Task: estimate the r2SCAN and r2SCAN+rVV10 result for YAuTe2 (Cm).
Answer: electronic permittivity 11.7, ionic permittivity 6.46, refractive index 3.42, birefringence 0.373, reflectance below the gap 0.299 and electronic polarisability 21.6 Å³ per formula unit

Task: estimate the DFT (r2SCAN) result for CsTh2(PO4)3 (C2/c).
Answer: electronic permittivity 3.20, refractive index 1.79, birefringence 0.054, reflectance below the gap 0.080, electronic polarisability 25.4 Å³ per formula unit and highest polar longitudinal frequency 1181 cm-1

Task: estimate the r2SCAN+U and HSE06 result for monoclinic BaMnB$_{2}$O$_{5}$ (#14).
Answer: electronic permittivity 2.91, ionic permittivity 4.82, refractive index 1.70, birefringence 0.047, reflectance below the gap 0.068 and electronic polarisability 10.9 Å³ per formula unit

Q: What does DFT (r2SCAN) give for tetragonal Cs$_{3}$SiF$_{7}$ (#127)?
A: The electronic permittivity is 2.17, the ionic permittivity is 5.14, the refractive index is 1.47, the birefringence is 0.005, the reflectance below the gap is 0.036 and the electronic polarisability is 14.1 Å³ per formula unit.